First-principles data

CoCu2F8 (P-1) was studied in r²SCAN+U+rVV10, where its unit cell volume (Z = 1) equals 128.6 Å³ and its volume per atom equals 11.69 Å³.